[PBEsol] Ba₂Cu₃O₅ (space group Immm): unit-cell volume (Z = 2) = 269.2 Å³
[SOGGA] rock-salt yttrium mononitride (space group Fm3̄m): unit cell volume (Z = 4) = 113.7 Å³
[PET-MAD-S 1.6 (machine-learned potential)] InBiSe₂ (space group C2/m): unit cell volume (16 atoms) = 491.7 Å³, volume per atom = 30.73 Å³
[PBEsol] Mn₃WB₈ (space group Fmmm): conventional cell volume = 374.5 Å³, number of formula units Z = 4